HSE06+D3(BJ) run on WVS3Se (Imm2, No. 44), neutral W vacancy (Vac_W), 24-site supercell finished: net spin magnetic moment per cell = 4 Bohr magnetons, highest spin magnetic moment among all atomic sites = 1.169 Bohr magnetons
HSE06 run on Cs3KHg2F8 (P-3m1, No. 164) finished: computed VBM–CBM gap = 4.78 eV
HSE06 run on 4H-SiC (P6_3mc, No. 186), C on the Si site neighboring a F interstitial (C_Si–F_i) (remark: the host may rearrange around C_Si–F_i(0); C_Si–F_i can rearrange into a lower defect) finished: metastable E(−/0) - E_VBM = 1.42 eV, metastable E_CBM - E(−/0) = 1.72 eV
PBEsol run on Ag3SnTe4 (Pmn21) finished: near-Fermi-level density of states (DOS, window half-width ≈ 0.4 eV) = 0.449 states/eV per atom
r2SCAN+U run on Sr2V0.75Mn0.25O4 (I4/mmm, No. 139), random mixed crystal finished: heat of mixing = -4.5 meV per atom, interaction parameter Ω = -0.168 eV per shared site, net spin magnetization = 0.00 Bohr magnetons per atom, crystal density = 5.18 g/cc, deviation from Vegard's law, (V − V_Vegard)/V_Vegard = 0.9 %
r2SCAN+SOC run on Ti3In2Al (P4/mmm, No. 123) finished: volume per atom = 18.0 Å^3/atom
r2SCAN run on Y2ScGaN (P4/mmm, No. 123) finished: Y 4d PDOS at E_F (states/eV/Y atom) = 0.61, Sc 3d PDOS at E_F (states/eV/Sc atom) = 0.84, Ga 4s PDOS at E_F (states/eV/Ga atom) = 0.002, Ga 4p PDOS at E_F (states/eV/Ga atom) = 0.015, N 2p PDOS at E_F (states/eV/N atom) = 0.031
r2SCAN+rVV10 shifted to the HSE06 gap run on NaCdSb (Pnma, No. 62) finished: n_a(589 nm) = 4.43, index of refraction along b at a wavelength of 589 nm = 3.86, n_c(589 nm) = 4.40